According to DFT (r2SCAN), monoclinic InAlP2 (space group Cm, #8) has a cell volume (16 atoms) of 367.0 Å³.
According to HSEsol, monoclinic Zn12Cd5Mg12GeSe30 (space group Cm, #8) has a cell volume (120 atoms) of 2984 Å³ and a volume per atom of 24.87 Å³.
According to r2SCAN+rVV10, tetragonal GaLiSi2N4 (space group I-4, #82) has a cell volume (16 atoms) of 156.5 Å³.
According to WC, cubic PtTl2Cl6 (space group Fm-3m, #225) has a cell volume (Z = 4) of 875.6 Å³.
According to DFT (PBEsol), rhombohedral YLu3O6 (space group R-3, #148) has a cell volume (hexagonal axes) of 843.3 Å³ and a number of atoms in the cell of 60.
At the DFT (PBEsol) level, orthorhombic TaYN2O (space group Pmc21, #26) shows a cell volume of 124.2 Å³ and a number of formula units Z of 2.
At the r2SCAN+rVV10 level, Rb2GeSe3 (space group P-1) shows a cell volume of 402.5 Å³, a number of formula units Z of 2 and a volume per atom of 33.54 Å³.
According to DFT (r2SCAN), Fe3Ge (space group Pm-3m) has a cell volume (Z = 1) of 49.16 Å³ and a volume per atom of 12.29 Å³.
At the hybrid DFT (HSE06) level, CoB2O4 (space group C2/c) (remark: not the ground state) shows a cell volume (28 atoms) of 221.2 Å³.
At the DFT (r2SCAN) level, orthorhombic Ga3IrBa4 (space group Pmm2, #25) shows a cell volume (Z = 1) of 267.5 Å³.
According to DFT (PBEsol), C (space group Fd-3m) has a cell volume (8 atoms) of 44.78 Å³.
According to DFT (r2SCAN), monoclinic Hf2Se5 (space group P21/m, #11) has a cell volume of 358.3 Å³ and a number of formula units Z of 2.